{"compound": "AlRhTi", "space_group": "P6_3/mmc, no. 194", "method": "DFT (r2SCAN)", "ε″ (interband, 3 eV)": 12, "ε″ (interband, 5 eV)": 7.0}
{"compound": "AlFeCo2", "space_group": "P4/mmm, no. 123", "method": "DFT (r2SCAN)", "ε″ (interband, 0.5 eV)": 11, "ε″ (interband, 0.75 eV)": 37, "ε″ (interband, 1 eV)": 14, "ε″ (interband, 1.25 eV)": 16, "ε″ (interband, 1.5 eV)": 15, "ε″ (interband, 2 eV)": 29}
{"compound": "PtPd2Hf", "space_group": "Cmcm, no. 63", "method": "DFT (r2SCAN)", "ε″ (interband, 0.5 eV)": 12, "ε″ (interband, 0.75 eV)": 13, "ε″ (interband, 1 eV)": 21, "ε″ (interband, 1.25 eV)": 27, "ε″ (interband, 1.5 eV)": 26, "ε″ (interband, 2 eV)": 24}
{"compound": "AuFeZr2", "space_group": "P4/mmm, no. 123", "method": "DFT (r2SCAN)", "ε″ (interband, 3 eV)": 12, "ε″ (interband, 5 eV)": 9.2}
{"compound": "YAu5", "space_group": "P-62m", "method": "DFT (r2SCAN)", "ε″ (interband, 3 eV)": 11, "ε″ (interband, 5 eV)": 7.2}
{"compound": "Sn2Ga9In3", "space_group": "Immm, no. 71", "method": "DFT (r2SCAN)", "ε″ (interband, 0.5 eV)": 216, "ε″ (interband, 0.75 eV)": 154, "ε″ (interband, 1 eV)": 114, "ε″ (interband, 1.25 eV)": 80, "ε″ (interband, 1.5 eV)": 56, "ε″ (interband, 2 eV)": 28}
{"compound": "LaCuGa5", "space_group": "P4/mmm", "method": "DFT (r2SCAN)", "ε″ (interband, 3 eV)": 11, "ε″ (interband, 5 eV)": 6.4}
{"compound": "Al3ZnAg4", "space_group": "I4/mmm, no. 139", "method": "DFT (r2SCAN)", "ε″ (interband, 0.5 eV)": 20, "ε″ (interband, 0.75 eV)": 44, "ε″ (interband, 1 eV)": 55, "ε″ (interband, 1.25 eV)": 41, "ε″ (interband, 1.5 eV)": 30, "ε″ (interband, 2 eV)": 15}